formula	symmetry	method	reflectance (450 nm) [%]	reflectance (550 nm) [%]	reflectance (633 nm) [%]	reflectance (650 nm) [%]
Nb<sub>2</sub>Se<sub>3</sub>	C2/m	r2SCAN+rVV10	30	35	41	41
BaAg2Ga5	Immm	r²SCAN	67	67	67	67
CsInH	R-3m	r2SCAN+rVV10	37	36	32	33
Sc<sub>3</sub>ZrNi<sub>4</sub>	R-3m	r²SCAN	40	38	36	38
HfGeTe	P4/nmm	r2SCAN+rVV10	43	37	34	33
NbVRh<sub>2</sub>	P4/mmm	r²SCAN	61	59	60	59
Ba<sub>3</sub>Mg<sub>4</sub>Ga<sub>4</sub>	Immm	r²SCAN	63	56	57	56
CaAgZn	Ima2	r²SCAN	62	71	70	70
Sc<sub>5</sub>Mg<sub>2</sub>Rh<sub>2</sub>Ag	P4/mbm	r²SCAN	47	51	55	56
TmOs<sub>2</sub>Si<sub>2</sub>	I4/mmm	r²SCAN	36	36	41	45
Ba<sub>2</sub>NiSb<sub>2</sub>	C2/m	r2SCAN+rVV10	31	35	38	38
LaYCu<sub>10</sub>	Pmmm	r²SCAN	48	55	64	67
Pd<sub>4</sub>SnSb	C2/m	r²SCAN	49	53	58	58
AgPt<sub>2</sub>Se<sub>4</sub>	Fd-3m	r²SCAN	43	39	41	42
SrPd2P2	I4/mmm	r²SCAN	40	39	43	41
TaMo<sub>3</sub>	Cmmm	r²SCAN	59	55	58	60
Hf<sub>4</sub>ZnC<sub>2</sub>As	P-6m2	r²SCAN	37	38	35	34
ordered W<sub>0.25</sub>Mo<sub>0.75</sub>	Cmmm	r²SCAN	60	58	59	59
SrMg<sub>3</sub>Pd<sub>2</sub>	P6/mmm	r²SCAN	46	74	81	82
Sc<sub>8</sub>CO<sub>3</sub>N<sub>4</sub>	R-3m	r²SCAN	21	19	11	9
Ti<sub>5</sub>BBi<sub>3</sub>	P6<sub>3</sub>/mcm	r²SCAN	47	48	54	55
Ti<sub>10</sub>CSb<sub>6</sub>	P-31m	r²SCAN	45	48	49	50
Rh2Al8Si	C2/m	r²SCAN	63	59	59	58
LiZr<sub>3</sub>Ir<sub>4</sub>	I4/mmm	r²SCAN	49	50	56	57